Simulation summary

Crystal & Space group & System & Method & Remark & Result \\
\hline
CaAg2S2 & P-3m1 & (11-20) surface, 6.2 Å film & HSE & - & computed band gap 2.0 eV \\
MgCu$_6$Ge$_2$ & P4/mmm, no. 123 & - & r²SCAN & - & electrons per atom (filled shells, Cu 3d) 9.8; band centre from the Fermi level (filled shells, Cu 3d) -3.24 eV; electrons per atom (filled shells, Ge 4s) 1.5; band centre from the Fermi level (filled shells, Ge 4s) -9.32 eV; electrons per atom (filled shells, Ge 4p) 3.6; band centre from the Fermi level (filled shells, Ge 4p) -3.79 eV \\
Sr$_2$CuO$_2$F$_2$ & I4/mmm, no. 139 & - & r2SCAN shifted to the HSE06 gap & - & refractive index at long wavelengths 1.99; electronic permittivity 3.98; refractive index at 589 nm 2.16; birefringence at long wavelengths 0.483; birefringence at 589 nm 0.698; onset of direct absorption at 1 per μm 3.25 eV \\
ZnGa$_2$SiO$_6$ & Pbcm, no. 57 & - & r²SCAN & - & density 5.43 g/cm³; energy above competing phases 38 meV/atom; cohesive energy 5.16 eV/atom \\
CsCl-type TiRu & - & Sc$_{\mathrm{Ru}}$ center, with 6.25% scandium & r²SCAN & - & lattice constant a 3.084 Å; mean distance from the doped site to its 8 nearest neighbours 2.755 Å; change in volume per atom 1.759 % \\
ThAg$_2$P$_2$ & P$\bar{3}$m1, no. 164 & - & r²SCAN & - & rms displacement along one axis at 298 K (Th) 0.073 Å; rms displacement along one axis at 298 K (Ag) 0.112 Å; rms displacement along one axis at 298 K (P) 0.080 Å \\
BaLa$_2$O$_2$ & I4/mmm, no. 139 & - & r²SCAN & - & volume 34 Å³ per atom \\
Lu$_2$Ti$_2$O$_7$ & C2/m, no. 12 & n-type carriers & r2SCAN with spin–orbit coupling & The electrons are so heavy that they may hop rather than move in bands, which the calculation assumes & highest power factor over relaxation time (300 K) 11 ×10¹⁰ W/(m K² s); highest power factor over relaxation time (600 K) 11 ×10¹⁰ W/(m K² s); highest power factor over relaxation time (900 K) 9.8 ×10¹⁰ W/(m K² s) \\
Tl$_2$MnSnI$_6$ & R3, no. 146 & - & r2SCAN+U+rVV10 & - & energy above hull 61 meV/atom; density 5.58 g/cm³; formation energy with spin-orbit coupling -0.601 eV/atom \\
YCoSn & Pnma, no. 62 & - & r2SCAN, under hydrostatic pressure & - & bulk modulus under hydrostatic pressure 77 GPa \\
P4$_2$/nmc Zn$_3$P$_2$(001) covered by P$\bar{3}$1m Ta$_2$N(10$\bar{1}$0) & - & - & r2SCAN+rVV10 & - & shortest distance across 2.45 Å; interface dipole -0.17 eV \\
Li$_2$Tl & Cmcm, no. 63 & V$_{\mathrm{Li}}$[0] center, Wyckoff 4c, x = 0, y = 0.08, z = 0.25, lithium-rich & r²SCAN & - & unrelaxed formation energy 1.02 eV \\
TlAg$_3$Cl$_2$F$_6$ & C2/m, no. 12 & - & r²SCAN & - & electrons per atom (filled shells, Tl 6s) 0.7; band centre from the valence band top (filled shells, Tl 6s) -6.19 eV; electrons per atom (filled shells, Tl 6p) 0.5; band centre from the valence band top (filled shells, Tl 6p) -4.05 eV; electrons per atom (filled shells, Ag 4d) 9.6; band centre from the valence band top (filled shells, Ag 4d) -2.46 eV \\
SrAsO$_3$ & P1, no. 1 & - & r²SCAN & signs depend on the cell's orientation & piezoelectric stress coefficient (e11) -0.17 C/m²; piezoelectric stress coefficient (e12) -0.03 C/m²; piezoelectric stress coefficient (e13) -0.08 C/m²; piezoelectric stress coefficient (e14) 0.22 C/m²; piezoelectric stress coefficient (e15) -0.21 C/m²; piezoelectric stress coefficient (e16) 0.01 C/m² \\
HfNbCr & Imma, no. 74 & - & r²SCAN & - & sizes of spin moments (with spin-orbit coupling, Cr) 2.40 μB \\
CrAlGe & Fdd2 & - & r²SCAN & metallic, and in good metals electrons carry most of the heat & bulk over shear modulus 1.25; longitudinal sound speed 5.58 km/s; transverse sound speed 3.47 km/s; mean sound speed 3.82 km/s; Debye temperature 464 K; minimum lattice thermal conductivity 1.2 W/(m K) \\